DFT results

* AlPO2S2 in P42/m: r2SCAN+rVV10 average volume per atom 19.3 Å³/atom
* PtIr$_2$Cu$_3$ in P$\bar{6}$m2: HSE average volume per atom 13.4 Å³/atom
* AgAuCu$_4$ in C2/m, ε_[010] = -0.5%, uniaxial: r²SCAN average volume per atom 13.5 Å³/atom
* Ba$_6$Ag$_5$Ga in Immm: r²SCAN average volume per atom 34.1 Å³/atom